First-principles data

WRhPt4 [Pmmm, No. 47] by r2SCAN meta-GGA -> electronic density of states N(E_F) with SO coupling 0.77 per eV per atom, atomisation energy per atom including spin-orbit effects 5.76 eV per atom
(100)-oriented beryllium ammonium phosphate surface [Pna21, No. 33], top layer half a layer of H, then half a layer of N2H4O2, half a layer of H and Be, from the bulk band edges by r2SCAN meta-GGA -> surface ionization potential 5.95 eV
Sr3Pt4As4 [Immm, No. 71] by r2SCAN meta-GGA -> optical absorption per unit volume of a small spherical particle in water between 400 and 700 nm 24 μm²/μm³, optical absorption per unit volume of a small spherical particle in water between 700 and 1350 nm 7.3 μm²/μm³
Cu9CoSb2 [P-3m1, No. 164] by TM (remark: doubtful) -> electronic DOS in a window of about ±0.4 eV centered on the Fermi energy 0.612 states/eV per atom
columbium [Fddd, No. 70], under 3 GPa by WC -> calculated band gap 0.00 eV; vs expt.: Nb (Im-3m) at ambient pressure: band gap 0 eV (a metal, no gap)
K2NpPuS4 [P2/m, No. 10] by HSE06 hybrid DFT -> calculated band gap 1.43 eV
Ca3Pt2Ge4 [C2/m, No. 12] by r2SCAN meta-GGA -> colour parameter L* 74, CIELAB a* 5, b* 2, metric chroma C*_ab 6
CdPbAsSb [I212121, No. 24] by OFR2 -> electronic DOS in a window of about ±0.2 eV centered on the Fermi energy 0.106 states/eV per atom
MgRhAl4 [Pmma] by r2SCAN meta-GGA -> bare plasma frequency ω_pl 4.43 eV, r.m.s. Fermi speed 7.29 ×10⁵ m/s, product of resistivity and mean free path 20.3 ×10⁻¹⁶ Ω m², smallest intraband plasma frequency 3.48 eV, plasma frequency along the direction where it is highest 5.72 eV, best-axis ρλ 13.1 ×10⁻¹⁶ Ω m²
BaCaAl4O8 [Imm2, No. 44], calculated at 300 K by r2SCAN meta-GGA -> 50% quantile of the κ_L-weighted phonon frequency distribution for a 100 nm grain size 123 1/cm, 90% quantile of the κ_L-weighted phonon frequency distribution for a 100 nm grain size 433 1/cm
Ag3In2SbSe6 [P-3m1, No. 164] by r2SCAN meta-GGA -> wavelength of the reflectance dip 600 nm, minimum reflectance of the dip 39 %
C8H8Cl2CuNO2 [P-1, No. 2] by r²SCAN with spin–orbit coupling -> valence-band spin splitting 0.00 meV, coefficient α of the SOC-induced valence-band spin splitting 0.00 eV Å, SOC-induced conduction-band spin splitting 0.00 meV, conduction-band spin-splitting coefficient α 0.00 eV Å